{"formula": "CdCl2", "sg": "R-3m, rhombohedral", "xc": "PET-OMAD-S+D3(BJ) (machine-learned potential)", "conventional cell volume (hexagonal axes, Z = 3) [Å³]": 210.3, "volume per atom [Å³]": 23.37}
{"formula": "Ti2CuSn", "sg": "P4/mmm", "xc": "DFT-HSE06", "conventional cell volume (Z = 1) [Å³]": 66.01}
{"formula": "K5Sc3Mo2S10", "sg": "C2/m, monoclinic", "xc": "DFT-r2SCAN", "conventional cell volume [Å³]": 892.4, "number of formula units Z": 2}
{"formula": "PdHgP4", "sg": "Pc, monoclinic", "xc": "PW91", "conventional cell volume (12 atoms) [Å³]": 228.6}